Simulation summary

intermetallic Sr2Cu3AuGa4 [P-4m2, #115] by r2SCAN => ε2 at 3 eV excluding the intraband (Drude) term 4.8, ε2 at 5 eV excluding the intraband (Drude) term 6.1
BaMg2PtZn [I4mm] by r2SCAN => ε2 at 0.5 eV excluding the intraband (Drude) term 103, ε2 at 0.75 eV excluding the intraband (Drude) term 72, ε2 at 1 eV excluding the intraband (Drude) term 38, ε2 at 1.25 eV excluding the intraband (Drude) term 23, ε2 at 1.5 eV excluding the intraband (Drude) term 19, ε2 at 2 eV excluding the intraband (Drude) term 9.8
RhIrZn2 [Fm-3m] by r2SCAN => ε2 at 3 eV excluding the intraband (Drude) term 12, ε2 at 5 eV excluding the intraband (Drude) term 4.7
V6CS2 [C2/m] by r2SCAN => ε2 at 3 eV excluding the intraband (Drude) term 19, ε2 at 5 eV excluding the intraband (Drude) term 9.3
TiFe2P2 (titanium iron phosphide) [P-3m1, #164] by r2SCAN => ε2 at 3 eV excluding the intraband (Drude) term 12, ε2 at 5 eV excluding the intraband (Drude) term 9.9
TiCoCuIn [F-43m] by r2SCAN => ε2 at 3 eV excluding the intraband (Drude) term 15, ε2 at 5 eV excluding the intraband (Drude) term 11
Ca4In3Ga [P4/mmm] by r2SCAN => ε2 at 0.5 eV excluding the intraband (Drude) term 9.6, ε2 at 0.75 eV excluding the intraband (Drude) term 9.7, ε2 at 1 eV excluding the intraband (Drude) term 12, ε2 at 1.25 eV excluding the intraband (Drude) term 17, ε2 at 1.5 eV excluding the intraband (Drude) term 20, ε2 at 2 eV excluding the intraband (Drude) term 10
Ag3SbSe4 [I-42m] by r²SCAN+rVV10 => ε2 at 3 eV excluding the intraband (Drude) term 8.3, ε2 at 5 eV excluding the intraband (Drude) term 5.3
WNiSi (tungsten nickel silicide) [Pnma, #62] by r2SCAN => ε2 at 0.5 eV excluding the intraband (Drude) term 66, ε2 at 0.75 eV excluding the intraband (Drude) term 47, ε2 at 1 eV excluding the intraband (Drude) term 39, ε2 at 1.25 eV excluding the intraband (Drude) term 27, ε2 at 1.5 eV excluding the intraband (Drude) term 21, ε2 at 2 eV excluding the intraband (Drude) term 19
intermetallic Sr2PtZn2 [C2/m, #12] by r2SCAN => ε2 at 3 eV excluding the intraband (Drude) term 6.3, ε2 at 5 eV excluding the intraband (Drude) term 3.1
LaCo2GeB [I4mm] by r2SCAN => ε2 at 0.5 eV excluding the intraband (Drude) term 48, ε2 at 0.75 eV excluding the intraband (Drude) term 38, ε2 at 1 eV excluding the intraband (Drude) term 28, ε2 at 1.25 eV excluding the intraband (Drude) term 19, ε2 at 1.5 eV excluding the intraband (Drude) term 20, ε2 at 2 eV excluding the intraband (Drude) term 16
Tl2AgCuSe4 [I-4] by r²SCAN+rVV10 => ε2 at 0.5 eV excluding the intraband (Drude) term 7.3, ε2 at 0.75 eV excluding the intraband (Drude) term 8.2, ε2 at 1 eV excluding the intraband (Drude) term 12, ε2 at 1.25 eV excluding the intraband (Drude) term 16, ε2 at 1.5 eV excluding the intraband (Drude) term 12, ε2 at 2 eV excluding the intraband (Drude) term 8.0
intermetallic LaMgPt2 [R-3m, #166] by r2SCAN => ε2 at 0.5 eV excluding the intraband (Drude) term 27, ε2 at 0.75 eV excluding the intraband (Drude) term 37, ε2 at 1 eV excluding the intraband (Drude) term 39, ε2 at 1.25 eV excluding the intraband (Drude) term 25, ε2 at 1.5 eV excluding the intraband (Drude) term 20, ε2 at 2 eV excluding the intraband (Drude) term 20
Sc4C2F3 [P-3m1] by r²SCAN+rVV10 => ε2 at 0.5 eV excluding the intraband (Drude) term 13, ε2 at 0.75 eV excluding the intraband (Drude) term 0.01, ε2 at 1 eV excluding the intraband (Drude) term 0.18, ε2 at 1.25 eV excluding the intraband (Drude) term 0.87, ε2 at 1.5 eV excluding the intraband (Drude) term 1.6, ε2 at 2 eV excluding the intraband (Drude) term 1.6
Ba2Au3As (barium gold arsenide) [Fmmm, #69] by r2SCAN => ε2 at 0.5 eV excluding the intraband (Drude) term 13, ε2 at 0.75 eV excluding the intraband (Drude) term 24, ε2 at 1 eV excluding the intraband (Drude) term 15, ε2 at 1.25 eV excluding the intraband (Drude) term 16, ε2 at 1.5 eV excluding the intraband (Drude) term 16, ε2 at 2 eV excluding the intraband (Drude) term 14
intermetallic PdCu2Au6 [C2/m, #12] by r2SCAN => ε2 at 0.5 eV excluding the intraband (Drude) term 56, ε2 at 0.75 eV excluding the intraband (Drude) term 24, ε2 at 1 eV excluding the intraband (Drude) term 11, ε2 at 1.25 eV excluding the intraband (Drude) term 8.5, ε2 at 1.5 eV excluding the intraband (Drude) term 9.5, ε2 at 2 eV excluding the intraband (Drude) term 11
intermetallic CaPt5 [P6/mmm, #191] by r2SCAN => ε2 at 3 eV excluding the intraband (Drude) term 11, ε2 at 5 eV excluding the intraband (Drude) term 5.5
SrLaY2Ru [P4/mmm] by r2SCAN => ε2 at 0.5 eV excluding the intraband (Drude) term 58, ε2 at 0.75 eV excluding the intraband (Drude) term 38, ε2 at 1 eV excluding the intraband (Drude) term 29, ε2 at 1.25 eV excluding the intraband (Drude) term 22, ε2 at 1.5 eV excluding the intraband (Drude) term 19, ε2 at 2 eV excluding the intraband (Drude) term 12
TiCu6GeS8 [F-43m, #216] by r2SCAN => ε2 at 3 eV excluding the intraband (Drude) term 7.5, ε2 at 5 eV excluding the intraband (Drude) term 4.5
HfZn2Ge (hafnium zinc germanide) [P4/mmm, #123] by r2SCAN => ε2 at 3 eV excluding the intraband (Drude) term 20, ε2 at 5 eV excluding the intraband (Drude) term 11
Heusler Pd2HfAl [Fm-3m] by r2SCAN => ε2 at 3 eV excluding the intraband (Drude) term 8.5, ε2 at 5 eV excluding the intraband (Drude) term 10
YNiBN [P4/nmm] by r2SCAN => ε2 at 3 eV excluding the intraband (Drude) term 7.4, ε2 at 5 eV excluding the intraband (Drude) term 5.1
Ti2Y2LiO5S2 [Immm, #71] by r2SCAN => ε2 at 3 eV excluding the intraband (Drude) term 1.1, ε2 at 5 eV excluding the intraband (Drude) term 5.5
VNi12Sn3 [P4/mmm] by r2SCAN => ε2 at 0.5 eV excluding the intraband (Drude) term 57, ε2 at 0.75 eV excluding the intraband (Drude) term 75, ε2 at 1 eV excluding the intraband (Drude) term 72, ε2 at 1.25 eV excluding the intraband (Drude) term 65, ε2 at 1.5 eV excluding the intraband (Drude) term 48, ε2 at 2 eV excluding the intraband (Drude) term 25
Pt5As2 (platinum arsenide) [C2/c, #15] by r2SCAN => ε2 at 0.5 eV excluding the intraband (Drude) term 62, ε2 at 0.75 eV excluding the intraband (Drude) term 42, ε2 at 1 eV excluding the intraband (Drude) term 43, ε2 at 1.25 eV excluding the intraband (Drude) term 36, ε2 at 1.5 eV excluding the intraband (Drude) term 29, ε2 at 2 eV excluding the intraband (Drude) term 23
intermetallic Pt2Cu3Ga [Pmm2, #25] by r2SCAN => ε2 at 3 eV excluding the intraband (Drude) term 10, ε2 at 5 eV excluding the intraband (Drude) term 6.5
Ba2PdSi3 (barium palladium silicide) [Fmmm, #69] by r2SCAN => ε2 at 3 eV excluding the intraband (Drude) term 13, ε2 at 5 eV excluding the intraband (Drude) term 6.2
Y2P (yttrium phosphide) [R-3m, #166] by r²SCAN+rVV10 => ε2 at 0.5 eV excluding the intraband (Drude) term 9.0, ε2 at 0.75 eV excluding the intraband (Drude) term 19, ε2 at 1 eV excluding the intraband (Drude) term 21, ε2 at 1.25 eV excluding the intraband (Drude) term 19, ε2 at 1.5 eV excluding the intraband (Drude) term 16, ε2 at 2 eV excluding the intraband (Drude) term 5.4
CrPdAs (chromium palladium arsenide) [P-62m, #189] by r2SCAN => ε2 at 0.5 eV excluding the intraband (Drude) term 15, ε2 at 0.75 eV excluding the intraband (Drude) term 14, ε2 at 1 eV excluding the intraband (Drude) term 21, ε2 at 1.25 eV excluding the intraband (Drude) term 24, ε2 at 1.5 eV excluding the intraband (Drude) term 24, ε2 at 2 eV excluding the intraband (Drude) term 20
Ba2Ag3InGe4 (barium silver indium germanide) [P-4m2, #115] by r2SCAN => ε2 at 0.5 eV excluding the intraband (Drude) term 65, ε2 at 0.75 eV excluding the intraband (Drude) term 28, ε2 at 1 eV excluding the intraband (Drude) term 18, ε2 at 1.25 eV excluding the intraband (Drude) term 13, ε2 at 1.5 eV excluding the intraband (Drude) term 13, ε2 at 2 eV excluding the intraband (Drude) term 15
AuSb5 (gold antimonide) [C2/m, #12] by r²SCAN+rVV10 => ε2 at 0.5 eV excluding the intraband (Drude) term 141, ε2 at 0.75 eV excluding the intraband (Drude) term 118, ε2 at 1 eV excluding the intraband (Drude) term 99, ε2 at 1.25 eV excluding the intraband (Drude) term 56, ε2 at 1.5 eV excluding the intraband (Drude) term 36, ε2 at 2 eV excluding the intraband (Drude) term 17
intermetallic Li2MgIn [Fm-3m, #225] by r2SCAN => ε2 at 3 eV excluding the intraband (Drude) term 7.6, ε2 at 5 eV excluding the intraband (Drude) term 2.5